Simulation summary

1. tetragonal Mg2CdZnSe4 (magnesium cadmium zinc selenide) (I-42m, #121): r²SCAN+rVV10 crystallographic density D_x 4.40 g/cm³, E_hull (compound itself excluded from the hull) 17 meV per atom, cohesive energy per atom 3.28 eV per atom
2. LuNi5Sn (Pnma): r²SCAN density of electronic states at ε_F 0.81 per eV per atom
3. monoclinic CaWO4 (calcium tungsten oxide) (P2/c, #13): HSE calculated E_gap 4.9 eV
4. La2Ta3O8S2 (Pnnm), S vacancy, site 4g at 0.02 0.13 0, in the growth that favours it most: r²SCAN with HSE06 band edges (remark: further charges may be stable) defect formation energy of the +2 charge state for E_F at the valence band edge -0.05 eV
5. tetragonal Sc-Ni-Al compound Sc4Ni5Al (P4/mmm, #123): r²SCAN reflectance at 450 nm 38 %, reflectance at 550 nm 39 %, reflectance at 633 nm 43 %, reflectance at 650 nm 44 %
6. Zn(O2)F2 (P2/c): r²SCAN+rVV10 Zn phonon band center 183 cm⁻¹, O phonon band center 340 cm⁻¹, F phonon band center 304 cm⁻¹
7. monoclinic NaTbSi2O6 (P2_1/c, #14): r²SCAN volume per atom 13 A^3/atom
8. cubic Nb-Cu compound NbCu3 (Pm-3m, #221): HSE lowest zone-center optical phonon frequency (negative if imaginary) 69.01 cm⁻¹
9. monoclinic ZnTiSiO5 (Cc, #9): r²SCAN electronic contribution to the dielectric constant 3.88, ionic part of the relative permittivity 10.1, refractive index 1.97, double refraction 0.080, reflectivity below the band gap 0.107, high-frequency polarizability α_∞ 11.0 Å³ per formula unit
10. ScAu3 (Pmmn): r²SCAN shear modulus 41 GPa, E 112 GPa
11. CuAu-ordered CuAlSe2 (P-4m2): r²SCAN + spin-orbit coupling Seebeck coefficient S (undoped, DOS scattering, 900 K) -841 μV K⁻¹
12. orthorhombic Hf-Zr-In compound Hf5ZrIn6 (Immm, #71): r²SCAN Hf–Hf nearest-neighbor distance 3.10 Å, In–In nearest-neighbor distance 3.10 Å, Hf–Zr nearest-neighbor distance 3.12 Å